Calculated properties

DFT (PBE) run on Cs2Ca8Pb3Bi2 (space group I4/mmm) finished: volume of the conventional unit cell (Z = 2) = 1223 Å³, volume per atom = 40.76 Å³
GFN1-xTB (tight binding) run on VTi2ZrC4 (space group C2/m, #12) finished: volume of the conventional unit cell (Z = 2) = 156.8 Å³, volume per atom = 9.797 Å³